{"formula": "La3GaSe6", "sg": "Cmc21", "xc": "r²SCAN+rVV10", "conventional cell volume [Å³]": 1170, "number of formula units Z": 4, "volume per atom [Å³]": 29.25}
{"formula": "Zn2SnSiP4", "sg": "I-4", "xc": "PBEsol", "conventional cell volume [Å³]": 326.9, "number of atoms in the cell": 16, "volume per atom [Å³]": 20.43}
{"formula": "Ti2PdAu3", "sg": "P4mm", "xc": "r²SCAN+SOC", "conventional cell volume (6 atoms) [Å³]": 97.71}
{"formula": "SnSi2", "sg": "I4/mmm", "xc": "LDA", "conventional cell volume [Å³]": 112.6, "number of formula units Z": 2, "volume per atom [Å³]": 18.76}
{"formula": "Y2Co5B4", "sg": "Fmmm", "xc": "r2SCAN", "conventional cell volume [Å³]": 491.9, "number of formula units Z": 4}
{"formula": "CuWNO6", "sg": "P-1", "xc": "r²SCAN+rVV10", "conventional cell volume (72 atoms) [Å³]": 812.2}
{"formula": "BiNi3O6", "sg": "Pbcm", "xc": "r²SCAN+U+rVV10", "conventional cell volume (40 atoms) [Å³]": 410.8}
{"formula": "Hf3VC4", "sg": "Pmmm", "xc": "PET-OMat-S (machine-learned potential)", "conventional cell volume (8 atoms) [Å³]": 93.57}
{"formula": "K2S2O6", "sg": "P321", "xc": "r2SCAN", "conventional cell volume [Å³]": 520.8, "number of formula units Z": 3}
{"formula": "KLiS", "sg": "P63/mmc", "xc": "LDA", "conventional cell volume (Z = 2) [Å³]": 126.4, "volume per atom [Å³]": 21.07}
{"formula": "Hf2S5", "sg": "Pbcn", "xc": "r²SCAN+rVV10", "conventional cell volume (Z = 4) [Å³]": 489.7}
{"formula": "FrGdS4", "sg": "P4/nbm", "xc": "r²SCAN+rVV10", "conventional cell volume (12 atoms) [Å³]": 314.0, "volume per atom [Å³]": 26.17}